Computed values

| Compound | Symmetry | Case | Functional | Result |
|---|---|---|---|---|
| Sr4ZrTi3O12 (001) | P4/mmm | terminated by SrO over TiO2, SrO, TiO2, SrO and ZrO2, from the bulk band edges | HSE06 | surface ionization energy 4.48 eV |
| NbSe2Cl2 | - | 2D sheet, uniaxial strain ε_yy = -1%, y in-plane and ⊥ shortest lattice vector | PBEsol | ionization energy 5.23 eV |